We ran r2SCAN meta-GGA on La3YSc4O12 (Pm) (at 300 K) and found that its median free path ℓ of the phonons that carry heat is 63 nm, its median vg of heat-carrying phonons is 3.5 km/s and its τ_median of heat-conducting phonons is 16 ps.

We ran r2SCAN with HSE06 band edges on the oxygen self-interstitial (O_i) in Ba4Ga2O7 (P21/c, No. 14) (remark: further charges may be stable) and found that its zero-phonon line energy E_ZPL for capture of an electron by the defect with charge 0 is 2.95 eV and its classical electron capture barrier ΔEb (initial charge 0) is 0.01 eV.

We ran r2SCAN meta-GGA on the (100) surface of SrLaAlO4 (I4mm, No. 107) and found that its surface energy per unit area is 1.39 J m-2.

We ran DFT-LDA on chalcopyrite MgGeP2 (type: NaFeO2) and found that its relative energy of the α-NaFeO2-type phase is 160 meV per atom.

When K2HgZn2Se4 (C2/m) is calculated with r2SCAN+SOC, the valence-band spin splitting is 0.00 meV, the coefficient α of the SOC-induced valence-band spin splitting is 0.00 eV Å, the spin splitting ΔCB is 0.00 meV and the linear spin-splitting coefficient of the conduction band is 0.00 eV Å.

We ran MACE-MPA-0 (machine-learned potential) on the neutral palladium vacancy (V_Pd) (site 5 of 5) in La3ScPd12 (P4/mmm, No. 123) (pure-element reservoirs, 32-atom supercell) and found that its defect formation enthalpy ΔHf is 1.41 eV.

We ran MACE-MPA-0 (machine-learned potential) on Sr2RuAlO6 (Fm-3m) (-1% biaxial strain in the (001) plane) (remark: not the ground state) and found that its atomic volume is 11.7 Å³/atom.

We ran r2SCAN+U on KCo(CO3)(PO4) (P-1, No. 2) and found that its m*h (2° off [1−10]) is 2.1 m0, its m*h (20° off [110]) is 9.4 m0 and its mh* (8° from c) is 14 m0.

When I4/mmm Pt2Si(101) on R-3m Bi(0001) is calculated with r2SCAN+rVV10, the work per unit area to separate the interface into two free surfaces is 1.34 J m-2, the closest atomic contact across the interface is 2.71 angstrom and the Φ(film) − Φ(substrate) is 0.70 eV.

When Ga2NAs (P3m1, No. 156) ((0001) biaxial strain, ε = +1%) is calculated with DFT-LDA, the density of states N(E) averaged over approximately EF ± 0.2 eV is 0.132 states/eV per atom, the energy relative to the unstrained structure is 2.002 meV per atom and the average in-plane normal stress (+ tensile, − compressive) is 2.019 GPa.

We ran r2SCAN+rVV10 on RbK2HfI8 (P2/m) and found that its density of states at the Fermi level with spin-orbit coupling is 0.08 per eV per atom.

When AlCrW2O8 (P2/c, No. 13) (T/K = 600) is calculated with r2SCAN+U, the median free path ℓ of the phonons that carry heat is 24 nm, the median vg of heat-carrying phonons is 3.2 km/s and the τ_median of heat-conducting phonons is 6.7 ps.

When an aluminum-on-tellurium antisite defect (Al_Te) in LiAlTe2 (I-42d, No. 122) (under the most favorable growth conditions for the defect) is calculated with r2SCAN+rVV10 with HSE06 band edges (remark: further charges may be stable), the formation energy in the +3 charge state with the Fermi level at the valence band maximum is 0.78 eV, the formation energy in the +2 charge state with the Fermi level at the valence band maximum is 1.50 eV, the formation energy in the +1 charge state with the Fermi level at the valence band maximum is 1.64 eV, the formation energy in the 0 charge state with the Fermi level at the valence band maximum is 3.01 eV, the formation energy in the -1 charge state with the Fermi level at the valence band maximum is 5.01 eV and the formation energy in the -2 charge state with the Fermi level at the valence band maximum is 7.91 eV.

We ran r2SCAN meta-GGA on Ba6AgAs (P-31c, No. 163) and found that its principal EFG component Vzz at the Ba site is -13.4 ×10²¹ V/m², its magnitude of e²qQ/h at the Ba site is 76.2 MHz and its highest Ba NQR frequency is 38.3 MHz.

We ran r2SCAN+rVV10 on Sr2LaInO (P4/mmm, No. 123) and found that its R at λ = 450 nm is 44 %, its R at λ = 550 nm is 46 %, its R at λ = 633 nm is 49 % and its R at λ = 650 nm is 49 %.

When LaIrInGa4 (P4/mmm, No. 123) is calculated with r2SCAN meta-GGA, the L* is 76, the CIELAB a* (+ red, − green) is 7, the CIELAB b* is 0.00 and the CIE 1976 a,b chroma is 7.

We ran AM05 on Nb2Pd2GeSi (Pmc21, No. 26) (remark: doubtful: it includes the strain energy of another functional's geometry) and found that its formation energy is -0.68 eV per atom.

When triple perovskite Ba3CoTa2O9 (T/K = 600) is calculated with r2SCAN+U, the median free path ℓ of the phonons that carry heat is 9.2 nm, the median vg of heat-carrying phonons is 2.6 km/s and the τ_median of heat-conducting phonons is 3.6 ps.

We ran r2SCAN meta-GGA on Ba2RhTiO6 (Fm-3m, No. 225) and found that its MFA critical temperature Tc is 313 K, its TCW is 313 K and its spin-wave bandwidth is 223 meV.

We ran r2SCAN meta-GGA on HgZnS2 (Cm, No. 8) and found that its closest Zn–S contact distance is 2.32 angstrom and its closest Hg–S contact distance is 2.55 angstrom.

When Tl2IrF6 (P-3m1) is calculated with HSE06 hybrid DFT, the calculated minimum direct energy gap is 2.05 eV.

We ran HSE06 hybrid DFT on Mg2Cd5STe6 (R3m, No. 160) and found that its a is 4.555 angstrom, its c is 77.86 angstrom, its mass per unit volume is 5.015 g/cm³, its mean nearest-neighbour (NN) spacing is 2.748 angstrom, its shortest S nearest-neighbour distance is 2.437 angstrom and its longest S bond length in the first coordination shell is 2.705 angstrom.

When interstitial H in stannite Cu2CdSnSe4 (I-42m) is calculated with r2SCAN with HSE06 band edges, the trap level Et − Ev (0/+) is 0.60 eV and the donor ionization energy (0/+) is 0.00 eV.

When Ga4SnO8 (C2/m, No. 12) is calculated with DD-RSH-CAM with spin-orbit coupling, the calculated energy band gap is 5.69 eV.

When Mo2VS6 (C2/m, No. 12) is calculated with rev-vdW-DF2, the atomic volume is 17.9 Å³/atom.

When ZrGe2O6 (P42/mnm, No. 136) (temperature: 900, bands: hse06, carriers: holes, doping: 19) is calculated with r2SCAN's bands fitted to HSE06's (with spin-orbit coupling), the bandgap of the input band structure (HSE06 with SOC) is 4.46 eV.

We ran r2SCAN with HSE06 band edges on interstitial In in In3AlP4 (P-43m) (remark: further charges may be stable) and found that its trap level Et − Ev (-/+) is 1.94 eV and its trap depth Ec − Et (-/+) is 0.06 eV.

We ran HSE06 hybrid DFT on AgAuCdSiS4 (I-4) and found that its calculated energy band gap is 1.65 eV.

When electrons in Ag2CdSiTe3Se (Cm, No. 8) is calculated with r2SCAN+SOC (remark: The undoped crystal's own electrons and holes change the coefficient by 10 μV/K or more up to 10¹⁸ per cm³ at 900 K, and the second set's often at heavier doping and lower temperature too. Those values hang on the gap, and on giving electrons and holes the same relaxation time. r2SCAN usually makes a gap too narrow. HSE06 gives these bands a gap of 1.01 eV), the largest ratio of power factor to scattering time at room temperature is 3.1 ×10¹⁰ W/(m K² s), the largest ratio of power factor to scattering time at 600 K is 12 ×10¹⁰ W/(m K² s) and the largest ratio of power factor to scattering time at 900 K is 24 ×10¹⁰ W/(m K² s).

We ran r2SCAN meta-GGA on YZn10Al2 (Fmmm, No. 69) and found that its shear modulus is 57.7 GPa, its modulus of elasticity is 143 GPa, its Poisson ratio is 0.24, its mass per unit volume is 6.57 g/cm³, its bulk modulus is 91.1 GPa and its universal elastic anisotropy (AU) is 0.22.

We ran r2SCAN meta-GGA on gamma-Li3PO4 and found that its electron DOS mass mde is 0.63 m0, its 300 K effective density of conduction-band states NC is 1.3e+19 cm^-3, its energy distance from the lowest conduction band to the next is 1.08 eV, its hole effective mass mp* is 7.2 m0, its mdh* is 17 m0 and its hole effective density of states (Nv) at room temperature is 1.7e+21 cm^-3.

We ran r2SCAN+rVV10 on SrMnC (P4/nmm, No. 129) and found that its calculated energy band gap is 0.00 eV.